With HSE06 hybrid DFT, we obtain for IrCu₃Ag₂ (P3̄m1) a lowest optical phonon frequency at Γ (imaginary shown as negative) of 38.83 1/cm.

With r2SCAN+U+rVV10 and HSE06, we obtain for VBr3 (P-1) a wavenumber of the most intense infrared band of 239 1/cm, an infrared intensity I_IR of the strongest IR-active phonon of 321 km/mol, an IR intensity summed over all modes of 698 km/mol and a highest polar LO phonon frequency of 321 1/cm.

With r2SCAN meta-GGA, we obtain for HfGeBr₆ (R3) an E_f of -1.2 eV/atom.

Calculations on Sr2RhPt3Bi4 (P-4m2) with r2SCAN+rVV10 yield a width of the hyperbolic region of 0.00 eV and an average interband ε₂ between 800 and 2500 nm of 28.

Calculations on Ti₅Ag (Cmmm) with r2SCAN meta-GGA yield a Fermi-level density of states of 0.70 per eV per atom.

Calculations on delafossite LuAgO₂ with r2SCAN meta-GGA yield an energy separation between the two highest valence bands of 0.59 eV.

Calculations on Zr3IrPtAuZn3 (P-6) with r2SCAN meta-GGA yield a zirconium 4d occupation number per atom of 3.2, a band center ε_4d − E_F of occupied Zr states of -2.50 eV, an iridium 5d occupation number per atom of 8.0, a band center ε_5d − E_F of occupied Ir states of -3.20 eV, a platinum 5d occupation number per atom of 9.0 and a band center ε_5d − E_F of occupied Pt states of -3.91 eV.

With DFT (PBEsol), we obtain for PdNi₂CuIn₆ (Pm) an E_f of -0.2 eV/atom.

Calculations on Ca3Au2Al7 (R-3m) with r2SCAN meta-GGA yield a small-sphere absorption in water over the 400–700 nm range of 16 μm²/μm³ and a small-sphere absorption in water over the 700–1350 nm range of 4.9 μm²/μm³.

With r2SCAN+rVV10 shifted to the HSE06 gap, we obtain for CsK2TeF (P4/mmm) a refractive index extrapolated to infinite wavelength of 1.93, an ε_∞ of 3.73, an index of refraction at 589 nm of 2.04, a static electronic birefringence of 0.021, a birefringence at a wavelength of 589 nm of 0.037 and an Abbe number of 11.

Calculations on ZrNbNiSi₃ (Amm2) with r2SCAN meta-GGA yield a density of 5.818 g/cc, a mean nearest-neighbour (NN) spacing of 2.527 Å, a lattice constant a of 3.647 Å, a cell parameter along the b axis of 3.730 Å, a lattice parameter c of 13.72 Å and a ⟨d⟩ from the Nb site to its 10 NNs of 2.655 Å.

Calculations on Sc₅AuZn₄ (P4/mmm) with r2SCAN meta-GGA yield a plasma energy of 4.03 eV, an rms electron group velocity at E_F of 4.06 ×10⁵ m/s, a product of electrical resistivity ρ and carrier mean free path λ of 13.2 ×10⁻¹⁶ Ω m², a lowest Drude plasma frequency of 3.46 eV, a plasma frequency along the direction where it is highest of 4.28 eV and a best-axis ρλ of 11.7 ×10⁻¹⁶ Ω m².